First-principles data

trigonal Pd2Tl3 (space group P-3m1)
functional: HSE06 hybrid DFT
remark: without LO-TO splitting
highest-frequency Γ mode without LO–TO splitting: 139 cm^-1